According to DFT (r2SCAN), Hf2Pd3AgIn2 (P-4m2) has a cell volume of 143.0 Å³, a number of atoms in the cell of 8 and a volume per atom of 17.87 Å³.
At the DFT (r2SCAN) level, Be2SnSiSbAs3 (P1) shows a cell volume of 175.8 Å³, a number of formula units Z of 1 and a volume per atom of 21.97 Å³.
According to LAK, ScAg2Al (Fm-3m) has a cell volume (Z = 4) of 298.8 Å³ and a volume per atom of 18.68 Å³.
At the PBEsol+SOC level, HfS2 (P4_2/nmc) shows a cell volume of 117.9 Å³ and a number of formula units Z of 2.
At the DFT (PBE) level, La2YLuO6 (P3m1) shows a cell volume (10 atoms) of 150.6 Å³ and a volume per atom of 15.06 Å³.
According to DFT (PBEsol), U2IrC2 (I4/mmm) has a cell volume (10 atoms) of 145.3 Å³.
According to DFT (PBEsol), Ti6AgSn2 (P-62m) has a cell volume (9 atoms) of 161.3 Å³ and a volume per atom of 17.92 Å³.
At the hybrid DFT (HSE06) level, NaNbO2 (P6_3/mmc) shows a cell volume of 86.48 Å³, a number of formula units Z of 2 and a volume per atom of 10.81 Å³.
At the SevenNet-l3i5 (machine-learned potential) level, NbMo5Ir2 (P-4m2) shows a cell volume of 127.8 Å³ and a number of atoms in the cell of 8.
According to DFT (r2SCAN), MgSc4N4 (I4/mmm) has a cell volume of 224.3 Å³ and a number of formula units Z of 2.
According to SevenNet-l3i5 (machine-learned potential), Bi2FeAlO6 (P4/mmm) has a cell volume (10 atoms) of 113.9 Å³.
According to DFT (PBEsol), CoCu2Al3 (P4/mmm) has a cell volume (6 atoms) of 74.01 Å³.
At the DFT (PBEsol) level, KMoSO (R3m) shows a cell volume (hexagonal axes, 12 atoms) of 183.1 Å³.
At the PBE+SOC level, NaCuTe (P4/nmm) shows a cell volume of 138.9 Å³ and a number of atoms in the cell of 6.
At the PET-MAD-S 1.6 (machine-learned potential) level, CsRbIBr (Imm2) shows a cell volume of 792.2 Å³ and a number of formula units Z of 4.
According to MS1, RaSrPd2O6 (P3m1) has a cell volume of 152.8 Å³, a number of atoms in the cell of 10 and a volume per atom of 15.28 Å³.
According to vdW-DF-cx, NaC12 (P6/mmm) has a cell volume of 123.9 Å³ and a number of atoms in the cell of 13.
At the MACE-MPA-0 (machine-learned potential) level, Ag2SnSb (R3m) shows a cell volume (hexagonal axes) of 302.2 Å³ and a number of formula units Z of 3.
According to r²SCAN+rVV10, TaW (P-1) has a cell volume (Z = 8) of 266.9 Å³ and a volume per atom of 16.68 Å³.
At the DFT (PBEsol) level, CsPbClF2 (P4mm) shows a cell volume of 135.5 Å³ and a number of formula units Z of 1.
At the hybrid DFT (HSE06) level, NaAgO (I4/mmm) shows a cell volume (24 atoms) of 418.8 Å³.
According to PBE+rVV10L, LiLu4InS8 (F-43m) has a cell volume (Z = 4) of 1319 Å³.
According to DFT (r2SCAN), K2P2TeO8 (P4bm) has a cell volume (26 atoms) of 412.6 Å³.
At the DFT (r2SCAN) level, LiRhS2 (R-3m) shows a cell volume (hexagonal axes, 12 atoms) of 190.7 Å³.